With BEEF-vdW, we obtain for TiCuGa2 in Cmcm a unit cell volume (16 atoms) of 245.3 Å³. Calculations on CeOsSi3 in I4mm with MACE-MPA-0 (machine-learned potential) yield a unit cell volume of 177.6 Å³ and a number of formula units Z of 2.